{"formula": "BaAg2SiO4", "sg": "I-42m", "xc": "hybrid DFT (HSE06)", "computed band gap [eV]": 2.1}